Simulation summary

Q: What does r²SCAN give for Hf5MoSi4 (P4/m)?
A: The elastic stiffness constant C11 is 335 GPa, the elastic stiffness constant C12 is 81.6 GPa, the elastic stiffness constant C13 is 106 GPa, the elastic stiffness constant C33 is 241 GPa, the elastic stiffness constant C44 is 136 GPa and the elastic stiffness constant C66 is 106 GPa.

Q: What does HSE give for spinel MgRh2O4 (temperature: 300)?
A: The component of the lattice thermal conductivity tensor along c at 300 K (DFT-HSE06, BTE) is 71.54 W/(m·K).

Q: What does r²SCAN give for Ti4In2BN (P-3m1)?
A: The formation enthalpy is -0.83 eV atom⁻¹.

Task: estimate the r²SCAN result for MnCrAl2B2 (C2/m).
Answer: density of electronic states g(E) within roughly 0.4 eV on either side of the Fermi level 0.503 states/eV per atom

Q: What does r²SCAN give for Zr6ZnAs2 (P-62m)?
A: The V/N is 20.1 Å³ per atom.

Task: estimate the r2SCAN with spin-orbit coupling result for CsBiCdTe3 (Cmcm).
Answer: E_inv (r2SCAN, negative for inverted bands) 0.68 eV

Q: What does r²SCAN give for RbBa2P5O15 (Pc)?
A: The electric field gradient Vzz at Rb is 3.17 ×10²¹ V/m², the Rb quadrupolar asymmetry parameter ηQ is 0.37, the magnitude of CQ(Rb) is 10.2 MHz and the highest NQR transition frequency for Rb is 5.22 MHz.

Task: estimate the r2SCAN+U result for the neutral v_{Co} defect in Y2Co(SO4)2(TeO3)2 (P-1) (Co-rich limit).
Answer: change in net magnetisation -5 μB

Task: estimate the r2SCAN+rVV10 result for CuP4S3Br (Cmce).
Answer: effective mass of electrons 1.60 m₀

Task: estimate the GGA-PBEsol result for Ba3Ti2O6 (I4/mmm) (remark: without LO-TO splitting).
Answer: highest Γ-point phonon frequency 552 cm⁻¹

Q: What does r²SCAN give for Ti3Fe2Sn3 (P-62m)?
A: The bare plasma frequency ωpl is 2.30 eV, the Fermi velocity vF (rms) is 3.24 ×10⁵ m/s, the product of electrical resistivity ρ and carrier mean free path λ is 30.9 ×10⁻¹⁶ Ω m², the minimum plasma energy ħω_p is 1.68 eV, the largest principal value of ωp is 3.20 eV and the product of bulk resistivity and mean free path (ρ0λ) along the optimal axis is 16.6 ×10⁻¹⁶ Ω m².

Q: What does r2SCAN+U give for MgCo3O6 (C2)?
A: The energy above the ground-state hull is 69 meV/atom and the density ρ is 5.04 g/cm³.

Q: What does BEEF-vdW give for the neutral Se_{Zr} defect in WC-type ZrSe (Se-rich limit, 54-atom supercell) (remark: doubtful: it includes the strain energy of another functional's geometry)?
A: The E_form is 1.52 eV.

Task: estimate the LDA result for MgTaCo2 (Fm-3m) (remark: doubtful).
Answer: V/N 12.8 Å³ per atom

Task: estimate the r2SCAN+rVV10 result for Sr2Ag4GeSb3 (P-4m2).
Answer: density of states at the Fermi level 0.24 per eV per atom

Q: What does GGA-PBEsol give for the P_{O} defect (3-fold site) in YSeO3F (P2_1/c) (on 1 of 12 sublattice sites)?
A: The calculated energy gap between occupied and unoccupied states is 0.857 eV.

Q: What does r2SCAN+rVV10 shifted to the HSE06 gap give for Rb2HgCl4 (P2_1/m)?
A: The n (E ∥ b, λ = 589 nm) is 1.71, the refractive index at 589 nm nearly normal to the bc plane is 1.73 and the n (λ = 589 nm, E at 9° to c) is 1.75.

Task: estimate the r2SCAN+rVV10 result for CsTl2NpCl8 (P-1).
Answer: Np-site μ_spin magnitude (incl. SOC) 2.58 μB

Task: estimate the r2SCAN+rVV10 result for Li2TeCl6 (P-31m).
Answer: energy above the ground-state hull 9 meV/atom, cohesive energy 2.89 eV atom⁻¹, density ρ 2.84 g/cm³ and formation energy E_f calculated with spin–orbit coupling (SOC) -1.375 eV atom⁻¹

Q: What does r2SCAN with HSE06 band edges give for Sm on Rb's site in RbSmMo2O8 (Pbcn) (remark: further charges may be stable)?
A: The unpaired electron count excluding 4f shells at charge +2 is 0.00, the unpaired electron count excluding 4f shells at charge +1 is 1, the unpaired electron count excluding 4f shells at charge -1 is 3 and the unpaired electron count excluding 4f shells at charge -2 is 4.

Task: estimate the r2SCAN+U result for Cs2Pu2F7 (Cmmm).
Answer: formation enthalpy -3.57 eV atom⁻¹

Task: estimate the r²SCAN result for Mg2Cu7Al12 (P-6).
Answer: formation enthalpy -0.14 eV atom⁻¹

Task: estimate the MACE-MPA-0 (machine-learned potential) result for AgInSTe (I2_12_12_1).
Answer: Voigt–Reuss–Hill shear modulus 11.83 GPa, Young's modulus E in the Hill approximation 32.28 GPa, Hill-averaged Poisson ratio 0.364, longitudinal wave speed cL in a polycrystal 3.232 km/s, transverse sound velocity vt of the polycrystalline aggregate 1.493 km/s and Debye temperature from elastic wave velocities 161.3 K

Task: estimate the r²SCAN result for EuMgNi2Ge2 (P-3m1).
Answer: mean atoms-in-molecules (AIM) basin volume for Eu 20.4 Å3, mean atoms-in-molecules (AIM) basin volume for Mg 5.2 Å3, mean atoms-in-molecules (AIM) basin volume for Ni 16.7 Å3 and mean atoms-in-molecules (AIM) basin volume for Ge 22.7 Å3

Q: What does r2SCAN+rVV10 give for C6H8N2O2 (P2_1/c)?
A: The electron mass 3° off the ab-plane normal is 2.4 m₀, the me* along b is 3.6 m₀ and the me* at 3° from a is 7.3 m₀.

Task: estimate the r2SCAN+U result for CoMnWO6 (P-31c) (evaluated at temperature T = 300 K).
Answer: cutoff frequency for 50% of the phonon heat transport 59 cm⁻¹ and cutoff frequency for 90% of the phonon heat transport 186 cm⁻¹

Q: What does r2SCAN+rVV10 give for TlInSnCl6 (P312)?
A: The energy above the ground-state hull is 53 meV/atom, the cohesive energy is 3.11 eV atom⁻¹, the density ρ is 3.85 g/cm³ and the formation energy E_f calculated with spin–orbit coupling (SOC) is -1.265 eV atom⁻¹.

Q: What does r2SCAN+rVV10 give for Sn(PF6)F (P1)?
A: The formation enthalpy is -2.74 eV atom⁻¹.

Q: What does r2SCAN+rVV10 give for C9H9N3O6RbS2V (P-1)?
A: The mean atoms-in-molecules (AIM) basin volume for Rb is 26.3 Å3, the mean atoms-in-molecules (AIM) basin volume for V is 7.8 Å3, the mean atoms-in-molecules (AIM) basin volume for C is 9.4 Å3, the mean atoms-in-molecules (AIM) basin volume for O is 17.4 Å3, the mean atoms-in-molecules (AIM) basin volume for N is 11.1 Å3 and the mean atoms-in-molecules (AIM) basin volume for H is 5.2 Å3.

Task: estimate the r²SCAN result for YRu2IrC (P4/mmm).
Answer: Fermi-level density of states g(EF) in the presence of SOC 0.33 per eV per atom and E_coh (SOC) 6.35 eV atom⁻¹

Task: estimate the r2SCAN+rVV10 result for NaTlSrCl6 (P-31c).
Answer: electron effective mass in the ab plane 1.5 m₀ and electron effective mass along the c axis 1.2 m₀

Task: estimate the r2SCAN+D3(BJ) result for BaBi2O4 (C2/m) (+2.4% biaxial strain in (100), no Poisson relaxation).
Answer: calculated lowest direct bandgap 3.115 eV